Formula & Symmetry & Case & Theory & E_bind (single O interstitial) [eV] & Relaxation volume Ω_rel of an interstitial oxygen atom [Å^3] & Change in total magnetic moment of the cell on adding one O atom [μ_B] \\
\hline
CrSi2-type Sn2Hf & - & O interstitial defect & r²SCAN & 2.38 & 15.7 & 0.00 \\
Cs5GdO4 & Cm & interstitial O & r²SCAN & 0.93 & 6.9 & 0.00 \\